First-principles data

When RuMg5 (space group C2/m) is calculated with DFT (r2SCAN), the ρ × λ (worst axis) is 19.8 ×10⁻¹⁶ Ω m².

When GaAl3 (space group I4/mmm) is calculated with DFT (r2SCAN), the ρ × λ (worst axis) is 5.71 ×10⁻¹⁶ Ω m².

When Ba2RhPt3Ge4 (space group P-4m2) is calculated with DFT (r2SCAN), the ρ × λ (worst axis) is 60.2 ×10⁻¹⁶ Ω m².

We ran DFT (r2SCAN) on Hf3Ni2CuZn3 (space group P-62m) and found that its ρ × λ (worst axis) is 26.3 ×10⁻¹⁶ Ω m².

We ran DFT (r2SCAN) on InBa (space group I4/mmm) and found that its ρ × λ (worst axis) is 47.9 ×10⁻¹⁶ Ω m².

When CaRhGe3 (space group Cmmm) is calculated with DFT (r2SCAN), the ρ × λ (worst axis) is 28.8 ×10⁻¹⁶ Ω m².

We ran DFT (r2SCAN) on In3RhLa3Si2 (space group P-62m) and found that its ρ × λ (worst axis) is 59.5 ×10⁻¹⁶ Ω m².

When Y3ZrPd12 (space group P4/mmm) is calculated with DFT (r2SCAN), the ρ × λ (worst axis) is 26.4 ×10⁻¹⁶ Ω m².

We ran DFT (r2SCAN) on Pt2RhNi9 (space group P4/mmm) and found that its ρ × λ (worst axis) is 8.18 ×10⁻¹⁶ Ω m² and its transport spin polarisation is 42 %.

When Nb4AuB2S (space group P-6m2) is calculated with DFT (r2SCAN), the ρ × λ (worst axis) is 20.7 ×10⁻¹⁶ Ω m².

We ran DFT (r2SCAN) on Zn3AuCa4 (space group Pmm2) and found that its ρ × λ (worst axis) is 24.7 ×10⁻¹⁶ Ω m².

When V2B (space group I4/mcm) is calculated with DFT (r2SCAN), the ρ × λ (worst axis) is 14.4 ×10⁻¹⁶ Ω m².

When Ir3Ca2O8 (space group R-3m) is calculated with DFT (r2SCAN), the ρ × λ (worst axis) is 466 ×10⁻¹⁶ Ω m² and the transport spin polarisation is -47 %.

When CuPt14Ge (space group Cmmm) is calculated with DFT (r2SCAN), the ρ × λ (worst axis) is 8.74 ×10⁻¹⁶ Ω m².

When CeIrH3 (space group Cmcm) is calculated with DFT (r2SCAN), the ρ × λ (worst axis) is 269 ×10⁻¹⁶ Ω m² and the transport spin polarisation is -31 %.

We ran DFT (r2SCAN) on Al4Ni5Ti (space group P4/mmm) and found that its ρ × λ (worst axis) is 11.3 ×10⁻¹⁶ Ω m².